According to PET-OMAD-S (machine-learned potential), monoclinic CSi<sub>2</sub> in C2/m has a cell volume V (12 atoms) of 157.4 Å³ and a volume per atom of 13.12 Å³.

According to DFT-PBEsol, Heusler AlNi<sub>2</sub>Sc has a volume of the conventional unit cell of 213.9 Å³ and a number of atoms in the cell of 16.

At the DFT-PBEsol level, Cu3BiTe4 in Fmm2 shows a unit-cell volume of 889.4 Å³, a number of formula units Z of 4 and a volume per atom of 27.79 Å³.

According to DFT (r2SCAN), Ho3Tm2S6 in C2/m has a unit cell volume (Z = 2) of 481.6 Å³.

According to MACE-MPA-0 (machine-learned potential), LaCoAl4 in Pmma has a volume of the unit cell of 218.8 Å³ and a number of formula units Z of 2.

At the r2SCAN+U+rVV10 level, triclinic Sn<sub>2</sub>MnRbBr<sub>8</sub> in P-1 shows a unit cell volume (Z = 1) of 391.6 Å³ and a volume per atom of 32.63 Å³.

At the rev-vdW-DF2 level, In2TeSe in P63mc shows a conventional cell volume of 265.6 Å³ and a number of atoms in the cell of 8.

According to DFT (r2SCAN), tetragonal Nb<sub>2</sub>Ti<sub>5</sub>O<sub>14</sub> in P4<sub>2</sub>/mnm has a volume of the unit cell (42 atoms) of 456.5 Å³ and a volume per atom of 10.87 Å³.